Calculated properties

- Ge19Rh30Sc6 (P-6, hexagonal): r²SCAN total magnetization per formula unit 0.00 μ_B
- CoFeLi2O4 (C2/m, monoclinic): LDA (remark: another spin order may be lower) total magnetization per formula unit 1.00 μ_B
- Hf3N4Zr (Pm-3m, cubic): r²SCAN total magnetization per formula unit 0.00 μ_B
- millerite (NiS) (R3m, rhombohedral): revPBE+D3 (remark: D3 may have made this false) total magnetization per formula unit 0.00 μ_B